DFT (r2SCAN) gives a chemically disordered alloy of Rh0.25Hf0.75Sn [P213, No. 198] a ΔE_mix of 30.3 meV/atom, a symmetric Margules parameter W of 0.323 eV per shared site, a density ρ of 10.89 g/cc and a volume expansion relative to Vegard's rule of 0.9 %.

r²SCAN+rVV10 gives a (01-11) slab of hexagonal Ge2Sb2Te5 [P-3m1, No. 164] (Te-terminated, with Ge beneath) an isotropic surface stress f (tensile positive) of 0.6 N/m.